Simulation summary

r²SCAN run on monoclinic HfZrTiNiPd3As4 (Pm, No. 6) finished: electric field gradient Vzz at Hf = 10.7 ×10²¹ V/m², quadrupole asymmetry parameter for hafnium = 0.40, absolute value of the nuclear quadrupole coupling constant of hafnium = 870 MHz, highest NQR transition frequency for Hf = 183 MHz, electric field gradient Vzz at Zr = -2.60 ×10²¹ V/m², quadrupole asymmetry parameter for zirconium = 0.20
r²SCAN run on hexagonal hafnium digermanide (P6_222, No. 180) finished: modulus of rigidity = 94.5 GPa, modulus of elasticity in tension = 227 GPa, Poisson's coefficient ν = 0.20, density ρ = 10.2 g/cm³, B = 126 GPa, elastic anisotropy (universal index) = 0.23
r2SCAN+rVV10 run on trigonal Ta3SeI3Br4 (P3m1, No. 156) finished: per-atom electron population of the occupied Br(4p) states = 5.2, occupied Br 4p band centre relative to the VBM = -4.19 eV
r²SCAN run on monoclinic K3Rh2IrSe6 (C2/m, No. 12) finished: VB1–VB2 splitting = 0.15 eV